formula & functional & remark & result \\
\hline
MoO$_3$(100)/TmN(100) stack & r²SCAN+rVV10 & - & ideal work of separation (W$_{sep}$) 1.11 J/m^2; d$_{min}$ (film–substrate) 2.32 Å; potential step due to the interface dipole 3.32 eV \\
MgI$_2$(0001)/VS$_4$(11-1) stack & r²SCAN+rVV10 & - & ideal work of separation (W$_{sep}$) 0.18 J/m^2; d$_{min}$ (film–substrate) 3.53 Å; potential step due to the interface dipole -0.08 eV \\
Al$_3$Sc(111)–Al-ended 211 MAX-type Ta$_2$AlC(0001) interface & r²SCAN+rVV10 & - & separation work 2.64 J/m^2; adhesion work (no more than twice the surface energy of the metal) 2.64 J/m^2; contact angle θ 40 degrees; equilibrium interface separation d$_{eq}$ 2.42 Å \\
PdSb$_2$(111)/Zr$_2$Ni(110) stack & r²SCAN+rVV10 & - & ideal work of separation (W$_{sep}$) 3.34 J/m^2; d$_{min}$ (film–substrate) 2.69 Å; ΔΦ (PdSb$_2$ relative to Zr$_2$Ni) 1.19 eV \\
CoAsS(010)/Ca$_3$Ti$_2$O$_7$(100) stack & r²SCAN+rVV10 & - & ideal work of separation (W$_{sep}$) 0.694 J/m^2; d$_{min}$ (film–substrate) 2.82 Å; potential step due to the interface dipole 0.926 eV \\
ZnSnP$_2$(110)/InP(110) stack & r²SCAN+rVV10 & - & ideal work of adhesion 1.73 J/m^2; closest approach of atoms across the junction 2.36 Å; interface dipole barrier 0.14 eV \\
YAlO$_3$(001)/BaF$_2$(110) stack & r²SCAN+rVV10 & - & ideal work of separation (W$_{sep}$) 0.923 J/m^2; d$_{min}$ (film–substrate) 1.83 Å; potential step due to the interface dipole 2.59 eV \\
AlP(110)/ZrOS(110) stack & r²SCAN+rVV10 & - & ideal work of separation (W$_{sep}$) 1.63 J/m^2; d$_{min}$ (film–substrate) 1.91 Å; potential step due to the interface dipole 0.770 eV \\
Sn(100)–C40-type TaSi$_2$(10−11) interface & r²SCAN+rVV10 & - & separation work 1.73 J/m^2; adhesion work (no more than twice the surface energy of the metal) 1.19 J/m^2; contact angle θ 0 degrees; equilibrium interface separation d$_{eq}$ 1.77 Å \\
ThIr$_5$(0001)/TiSb$_2$(112) stack & r²SCAN+rVV10 & - & ideal work of separation (W$_{sep}$) 3.90 J/m^2; d$_{min}$ (film–substrate) 2.57 Å; ΔΦ (ThIr$_5$ relative to TiSb$_2$) 0.58 eV \\
DyH$_2$(111)/Ti$_6$Ge$_5$(011) stack & r²SCAN+rVV10 & - & ideal work of separation (W$_{sep}$) 1.90 J/m^2; d$_{min}$ (film–substrate) 1.87 Å; ΔΦ (DyH$_2$ relative to Ti$_6$Ge$_5$) -1.29 eV \\
GeS(100)/Bi$_4$Te$_3$(10-14) stack & r²SCAN+rVV10 & - & ideal work of separation (W$_{sep}$) 0.327 J/m^2; d$_{min}$ (film–substrate) 2.93 Å; potential step due to the interface dipole -0.0369 eV \\
CaAg(001)/ZrGe$_2$(010) stack & r²SCAN+rVV10 & - & ideal work of separation (W$_{sep}$) 2.38 J/m^2; d$_{min}$ (film–substrate) 2.68 Å; ΔΦ (CaAg relative to ZrGe$_2$) -2.03 eV \\
PbS(100)/InSb(100) stack & r²SCAN+rVV10 & - & ideal work of separation (W$_{sep}$) 0.50 J/m^2; d$_{min}$ (film–substrate) 2.66 Å \\
NbBO$_4$(110)/TlI(010) stack & r²SCAN+rVV10 & - & ideal work of separation (W$_{sep}$) 0.230 J/m^2; d$_{min}$ (film–substrate) 3.17 Å; potential step due to the interface dipole 0.226 eV \\
SrTiO$_3$(110)/BiFeO$_3$(11-20) stack & r²SCAN+rVV10 & - & ideal work of separation (W$_{sep}$) 2.69 J/m^2; d$_{min}$ (film–substrate) 1.91 Å; potential step due to the interface dipole -0.47 eV \\
Cmcm NiB(010) on P42/mnm GeO2(100) & r²SCAN+rVV10 & this method failed a lab check: work of separation & ideal work of separation (W$_{sep}$) 0.69 J/m^2 \\
Zr(0001)/Li$_3$As(10-10) stack, coincidence cell 3 & r²SCAN+rVV10 & this method failed a lab check: work of separation & ideal work of separation (W$_{sep}$) 1.28 J/m^2 \\
Ru(0001)–TaN(10−11) (ε-TaN type) interface & r²SCAN+rVV10 & - & separation work 3.86 J/m^2; adhesion work (no more than twice the surface energy of the metal) 3.86 J/m^2; contact angle θ 79.0 degrees; equilibrium interface separation d$_{eq}$ 1.73 Å \\
AlP(110)/Sn$_2$S$_3$(101) stack & r²SCAN+rVV10 & - & ideal work of separation (W$_{sep}$) 0.275 J/m^2; d$_{min}$ (film–substrate) 2.83 Å; potential step due to the interface dipole 0.660 eV \\
Sn(100)/Ti$_3$B$_4$(001) stack, coincidence cell 2 & r²SCAN+rVV10 & - & ideal work of separation (W$_{sep}$) 3.00 J/m^2; d$_{min}$ (film–substrate) 2.78 Å; ΔΦ (Sn relative to Ti$_3$B$_4$) 0.370 eV \\
Nb$_3$Ge(100)/La$_2$SiO$_5$(100) stack & r²SCAN+rVV10 & this method failed a lab check: work of separation & ideal work of separation (W$_{sep}$) 1.86 J/m^2 \\
SiGe(110)/K$_2$SiF$_6$(110) stack & r²SCAN+rVV10 & - & ideal work of separation (W$_{sep}$) 0.242 J/m^2; d$_{min}$ (film–substrate) 1.94 Å; potential step due to the interface dipole 1.68 eV \\
R-3m PtCoO2(0001) on I-42d AgGaTe2(101), fit 2 & r²SCAN+rVV10 & this method failed a lab check: work of separation & ideal work of separation (W$_{sep}$) 3.19 J/m^2 \\